Simulation summary

| compound | space group | theory | result |
|---|---|---|---|
| Au2AlGaS4 | I222 | PET-MAD-S 1.6+D3(BJ) (machine-learned potential) | cell volume V 342.9 Å³; number of formula units Z 2 |
| TaNb2O3 | P4/mmm | DFT (PBEsol) | unit-cell volume (6 atoms) 73.62 Å³ |
| matlockite-type BaFI | - | MACE-MPA-0 (machine-learned potential) | unit cell volume 183.5 Å³; number of formula units Z 2; volume per atom 30.59 Å³ |
| Sc2PdAuGa4 | Amm2 | MACE-MPA-0 (machine-learned potential) | cell volume V 281.7 Å³; number of formula units Z 2; volume per atom 17.60 Å³ |
| WMoS4 | P-6m2 | rVV10 | unit cell volume 111.4 Å³; number of formula units Z 1 |
| Y8As4Se3 | C2/m | r2SCAN+rVV10 | unit cell volume (30 atoms) 756.6 Å³ |
| ximengite (BiPO4) | - | DFT (r2SCAN) | volume of the conventional unit cell (18 atoms) 275.0 Å³ |
| ZrTaV2Se6 | P3 | r2SCAN+rVV10 | unit-cell volume 628.2 Å³; number of formula units Z 3 |
| In2SbAs | P-6m2 | BEEF-vdW | cell volume 330.1 Å³; number of atoms in the cell 12; volume per atom 27.51 Å³ |
| δ′-SrSiO3 | - | DFT (r2SCAN) | unit cell volume (40 atoms) 546.0 Å³ |
| ordered ZrBr1.5Cl1.5 | P-62m | r2SCAN+rVV10 | volume of the unit cell 230.8 Å³; number of atoms in the cell 8; volume per atom 28.85 Å³ |
| Ru3Rh2 | C2/m | DFT (PBE) | cell volume V 277.3 Å³; number of atoms in the cell 20 |
| Rb7CrP4 | Pmn21 | DFT (PBE) | cell volume 846.7 Å³; number of formula units Z 2; volume per atom 35.28 Å³ |
| AlGa5As2Sb4 | C222 | PET-OMat-S (machine-learned potential) | cell volume (Z = 2) 670.8 Å³; volume per atom 27.95 Å³ |
| PmMg15Pb8 | F-43m | DFT (r2SCAN) | unit cell volume 2625 Å³; number of atoms in the cell 96 |
| TaNbSnO6 | Cm | hybrid DFT (HSE06) | volume of the conventional unit cell 268.7 Å³; number of formula units Z 2 |